Calculated properties

Calculations on a-Zn₀.₆Ga₀.₁₅Sn₀.₁₄In₀.₁₁O₁.₂₇ with DFT-r2SCAN (remark: a learned potential made the glass) yield a static dielectric constant ε0 of 13.619.

With DFT-r2SCAN, we obtain for a-Y₀.₅₅Si₀.₃₈Al₀.₀₇OxNy (N/(N+O) = 0.4) (remark: a learned potential made the glass) a static dielectric constant ε0 of 15.2.

With DFT-r2SCAN, we obtain for a-Hf₀.₇₉Ta₀.₁₆La₀.₀₅O₂.₀₅₅ (remark: a learned potential made the glass) a static dielectric constant ε0 of 19.859.

Calculations on a-Nb₀.₅₃Ga₀.₃₃Ti₀.₁₄O₂.₁ with DFT-r2SCAN (remark: a learned potential made the glass) yield a static dielectric constant ε0 of 18.2.

With DFT-r2SCAN, we obtain for a-Hf₀.₈₈Sr₀.₁₂OxNy (N/(N+O) = 0.21) (remark: a learned potential made the glass) a static dielectric constant ε0 of 21.258.

With DFT-r2SCAN, we obtain for a-Si₀.₇₄Mg₀.₂P₀.₀₆O₁.₈₃ (remark: a learned potential made the glass) a static dielectric constant ε0 of 4.897.

With DFT-r2SCAN, we obtain for a-In₀.₆₆Ga₀.₂₃Sn₀.₁₁O₁.₅₅₅ (remark: a learned potential made the glass) a static dielectric constant ε0 of 15.482.

With DFT-r2SCAN, we obtain for amorphous HfSiO4 (remark: a learned potential made the glass) a static relative permittivity of 9.19 and an optical dielectric constant of 3.09.

With DFT-r2SCAN, we obtain for amorphous Ta55Ti38Al7 oxide (remark: a learned potential made the glass) a static dielectric constant ε0 of 21.509.

Calculations on a-Y₀.₅₇Si₀.₂₉Al₀.₁₄O₁.₆₄₅ with DFT-r2SCAN (remark: a learned potential made the glass) yield a static dielectric constant ε0 of 12.255.

With DFT-r2SCAN, we obtain for amorphous Ge29Sb24Se37Te10 (remark: a learned potential made the glass) a static dielectric constant ε0 of 27.417.

Calculations on amorphous Zn69In16Mg15 oxide with DFT-r2SCAN (remark: a learned potential made the glass) yield a static dielectric constant ε0 of 11.902.